Calculated properties

ZnBeTe$_2$ (space group No. 33)
functional: r2SCAN+rVV10
m$_h$* along a: 0.55 m_e
hole mass along the b-axis: 0.57 m_e
c-axis hole mass m$_h$,c: 0.97 m_e

Sc$_2$GeSe (space group No. 59)
functional: r2SCAN
stiffness coefficient c$_{44}$: 42.5 GPa
stiffness coefficient c$_{55}$: 69.9 GPa
stiffness coefficient c$_{66}$: 41.1 GPa

Ba$_2$Ag$_3$Au (space group No. 69)
functional: r2SCAN
Drude plasma frequency: 3.87 eV
v$_F$,rms: 7.28 ×10⁵ m/s
electrical resistivity times electron MFP: 24.7 ×10⁻¹⁶ Ω m²
minimum plasma energy ħω_p: 3.19 eV
maximum Drude plasma frequency: 4.23 eV
figure of merit ρλ along the optimal transport axis: 21.1 ×10⁻¹⁶ Ω m²

KNaPuCl$_6$ (space group No. 163)
functional: r2SCAN+rVV10
magnitude of m$_s$(Pu) with SOC: 3.66 Bohr magnetons
total spin magnetization with SOC: 3.84 μB per formula unit